Calculated properties

Compound	Symmetry	Case	Theory	Remark	Result
orthorhombic BiSbSe3	Pnma	Se self-interstitial (Se_i)	r2SCAN+rVV10 with HSE06 band edges	further charges may be stable	(0/2-) charge transition level above the VBM 1.19 eV; (0/2-) charge transition level below the CBM 0.14 eV
K4Ho3BiTe8	R-3m	-	r2SCAN+rVV10 shifted to the HSE06 gap	4f levels left out	calculated excess of the optical onset over the energy gap 0.08 eV; direct absorption edge (α = 10 μm⁻¹) 2.81 eV; direct absorption coefficient at 589 nm 0.00 per μm; limiting efficiency of a 0.5-micrometre-thick solar cell based on the direct absorption spectrum 13.6 %